{"compound": "orthorhombic Fe6PdNi5", "space_group": "Cmmm", "method": "DFT (PBEsol)", "N(E) within ~0.4 eV of EF [states/eV per atom]": 0.820, "spin polarisation in the vicinity of the Fermi level [%]": -29.04, "maximum atom-resolved spin moment [μ_B]": 2.692}
{"compound": "crystalline HfN on amorphous HfSiO4 with 4.5 O/nm² between them", "method": "r2SCAN with HSE06 band edges", "remark": "a learned potential made the glass; doubtful", "p-type Schottky barrier [eV]": 4.605}
{"compound": "orthorhombic TiSn2", "space_group": "Fddd", "method": "r2SCAN meta-GGA", "E_f [eV per atom]": -0.21}
{"compound": "monoclinic RbMnInCl4", "space_group": "P2_1/m", "method": "r2SCAN+U+rVV10", "rubidium electric field gradient (Vzz) [×10²¹ V/m²]": -2.75, "EFG asymmetry parameter η at the Rb site": 0.36, "magnitude of e²qQ/h at the Rb site [MHz]": 8.88, "highest nuclear quadrupole resonance frequency of rubidium [MHz]": 4.54, "manganese electric field gradient (Vzz) [×10²¹ V/m²]": -0.89, "EFG asymmetry parameter η at the Mn site": 0.32}
{"compound": "a-Ti0.3333O0.6667", "system": "osmium substituting for titanium, mean over sites, Fermi level at the valence band's top, against hcp Os and ω-Ti", "method": "r2SCAN meta-GGA", "remark": "the same calculation in HSE06 failed its lab check; a learned potential made the glass", "formation energy of the +2 charge state [eV]": 4.53, "formation energy of the +1 charge state [eV]": 5.80, "formation energy of the 0 charge state [eV]": 7.85, "formation energy of the -1 charge state [eV]": 10.33, "formation energy of the -2 charge state [eV]": 12.99}
{"compound": "TlAlTe2", "space_group": "I4/mcm", "method": "r2SCAN+rVV10", "energy above the ground-state hull [meV atom⁻¹]": 0.0, "cohesive energy Ec [eV per atom]": 3.33, "ρ [g/cm^3]": 6.52, "heat of formation with spin-orbit effects included [eV per atom]": -0.507}
{"compound": "tetragonal Ti2WSn", "space_group": "P4/mmm", "method": "r2SCAN meta-GGA", "unscreened free-carrier plasma energy ħω_p [eV]": 3.44, "minimum unscreened plasma energy over polarizations [eV]": 3.32, "position of the lowest plasmon resonance [eV]": 18.53, "total solar absorptance of an opaque surface [%]": 45, "T_vis of a 10 nm film [%]": 19, "width of the hyperbolic region [eV]": 0.00}
{"compound": "C13H12ClNO", "space_group": "P21", "method": "r2SCAN+rVV10", "oxygen electric field gradient (Vzz) [×10²¹ V/m²]": -14.3, "EFG asymmetry parameter η at the O site": 0.81, "magnitude of e²qQ/h at the O site [MHz]": 8.86, "highest nuclear quadrupole resonance frequency of oxygen [MHz]": 2.42, "nitrogen electric field gradient (Vzz) [×10²¹ V/m²]": -3.10, "EFG asymmetry parameter η at the N site": 0.98}